At the r2SCAN+U level, rhombohedral CrWF$_{6}$ (No. 155) shows a volume of the conventional unit cell (hexagonal axes) of 619.2 Å³ and a number of atoms in the cell of 48.

At the LAK level, chalcopyrite MgSiP2 (I-42d) shows a volume of the unit cell (16 atoms) of 336.3 Å³.

According to PET-OMAD-S (machine-learned potential), tetragonal CsRbSnI$_{2}$Br$_{4}$ (No. 119) has a volume of the unit cell (Z = 2) of 668.4 Å³.

According to MACE-MPA-0 (machine-learned potential), rhombohedral Sc$_{2}$BiAlO$_{6}$ (No. 146) has a cell volume V (hexagonal axes) of 368.0 Å³, a number of atoms in the cell of 30 and a volume per atom of 12.27 Å³.

At the r2SCAN level, monoclinic ZnAl$_{2}$SnN$_{4}$ (No. 6) shows a unit cell volume of 95.40 Å³ and a number of formula units Z of 1.

At the r2SCAN level, orthorhombic ZrAu$_{2}$In (No. 47) shows a unit cell volume of 79.09 Å³ and a number of atoms in the cell of 4.

At the LDA level, Bi (Im-3m) shows a volume of the unit cell of 59.81 Å³ and a number of atoms in the cell of 2.

According to LDA, monoclinic Sn$_{2}$Ge$_{2}$STe$_{3}$ (No. 6) has a cell volume of 215.1 Å³, a number of formula units Z of 1 and a volume per atom of 26.89 Å³.